First-principles data

Within HSE06 hybrid DFT, AgBiCu (F4̄3m) is found to have a unit-cell volume of 255.1 Å³, a number of atoms in the cell of 12 and a volume per atom of 21.25 Å³. Within HSEsol, aluminum selenide (Al₂Se₃) (P1) is found to have a cell volume V of 491.0 Å³ and a number of formula units Z of 4.